Computed values

Mg8Ga16Si8As31P in Cm was studied in r2SCANh, where its unit cell volume equals 2929 Å³ and its number of formula units Z equals 2.
Within MACE-MPA-0 (machine-learned potential), Ba6GeN2Te in P-6m2 is found to have a conventional cell volume of 329.7 Å³ and a number of atoms in the cell of 10.
Cu2PN2Br in P-6m2 was studied in SevenNet-l3i5 (machine-learned potential) (remark: doubtful: it relaxed to a cell whose proportions differ from the given one's by over 8%), where its unit cell volume equals 70.35 Å³ and its number of atoms in the cell equals 6.
Within r2SCAN, Hf2SiO6 in P-1 is found to have a conventional cell volume (Z = 2) of 214.7 Å³.
Cu5Si2S in P-1 was studied in r2SCAN, where its unit-cell volume equals 1119 Å³ and its number of formula units Z equals 10.
Within optB88-vdW, GaAl3P3As in Pmm2 is found to have a unit cell volume of 172.1 Å³ and a number of formula units Z of 1.
Within PET-OMAD-S (machine-learned potential), Rb3CuO2 in R-3c is found to have a unit cell volume (hexagonal axes, Z = 6) of 822.5 Å³.
Pb4SSe2Te in P4/mmm was studied in PBEsol, where its unit cell volume (8 atoms) equals 232.7 Å³.
YAgS2 in P2/m was studied in HISS, where its unit-cell volume equals 187.6 Å³, its number of atoms in the cell equals 8 and its volume per atom equals 23.45 Å³.
Within PBEsol, SrSc2ZrO6 in P4/mmm is found to have a unit cell volume (Z = 1) of 124.8 Å³.
Within r2SCAN+rVV10, Au4MoTe4 in P1 is found to have a conventional cell volume (Z = 8) of 1725 Å³.
GaAlSe3 in Cc was studied in PBEsol, where its volume of the conventional unit cell (Z = 4) equals 490.8 Å³.
TiSiC2 in P3m1 was studied in PET-OMat-S (machine-learned potential), where its cell volume equals 190.0 Å³ and its number of formula units Z equals 4.
YFeH3 in Pm-3m was studied in PBE, where its unit-cell volume (Z = 1) equals 44.25 Å³.
Within HSEsol, Ru2TiNiAl4 in P4mm is found to have a unit-cell volume of 106.7 Å³ and a number of atoms in the cell of 8.
ZnGeSe in P3m1 was studied in rev-vdW-DF2, where its unit cell volume equals 60.10 Å³ and its number of formula units Z equals 1.
Sc2Si in P63/mmc was studied in PET-OMAD-S (machine-learned potential), where its unit cell volume (Z = 2) equals 109.9 Å³.
Within BLYP, AuGaSTe in Cc is found to have a unit cell volume (16 atoms) of 496.4 Å³ and a volume per atom of 31.03 Å³.
Within r2SCAN, La5GdTh8Pu in P3m1 is found to have a conventional cell volume (15 atoms) of 502.0 Å³ and a volume per atom of 33.47 Å³.
Pb4CaTe5 in I4/mmm was studied in r2SCAN+SOC, where its unit-cell volume (20 atoms) equals 688.1 Å³ and its volume per atom equals 34.41 Å³.
Within PBEsol, Ga2NAs in R3m is found to have a unit cell volume (hexagonal axes) of 199.7 Å³, a number of atoms in the cell of 12 and a volume per atom of 16.64 Å³.
Mg3Ru2PtSn3 in P-62m was studied in r2SCAN, where its unit-cell volume (9 atoms) equals 159.6 Å³.
Within PBE+D3(BJ), WMoS3Se in P3m1 is found to have a unit cell volume of 107.6 Å³ and a number of formula units Z of 1.
B1 CoC was studied in PET-OMat-S (machine-learned potential), where its cell volume (8 atoms) equals 64.16 Å³ and its volume per atom equals 8.020 Å³.